DFT results

According to r2SCAN meta-GGA, Hf2VCo3 (space group R-3m, #166) has a net moment per formula unit of 0.00 μB.
At the HSE06+D3 level, Tl2AlSe2Br (space group Cmme, #67) shows a magnetic moment of 0.00 μB/formula unit.
According to r²SCAN+U, Cu2NiGeO4 (space group P2/m, #10) has a net magnetic moment of 0.00 μB per formula unit.
According to HSE06 hybrid DFT, NbV2CrN4 (space group Cmmm, #65) (remark: another spin order may be lower) has a total magnetization per formula unit of 5.8 μB.